Simulation summary

Compound & Space group & Theory & Result & experimental value \\
\hline
B$_2$EuF$_8$ & C2/m, no. 12 & r2SCAN meta-GGA & shear modulus of elasticity 16.2 GPa; Young's modulus 44.0 GPa; Poisson coefficient 0.36; density 4.27 g/cc; bulk modulus under hydrostatic loading 48.7 GPa; Ranganathan–Ostoja-Starzewski anisotropy index 17 & - \\
monoclinic CoSb2 & P21/c & r2SCAN meta-GGA & shear modulus of elasticity 72.4 GPa; Young's modulus 177 GPa; Poisson coefficient 0.22; density 8.34 g/cc; bulk modulus under hydrostatic loading 106 GPa; Ranganathan–Ostoja-Starzewski anisotropy index 0.85 & density 8.37 g/cm³ (arsenopyrite, 298 K) \\
CdGeSe$_3$ & C222, no. 21 & r²SCAN+rVV10 & shear modulus of elasticity 14 GPa; Young's modulus 38 GPa & - \\
Sm2Au2Cd & P4/mbm & r²SCAN+rVV10 & shear modulus of elasticity 27 GPa; Young's modulus 73 GPa & - \\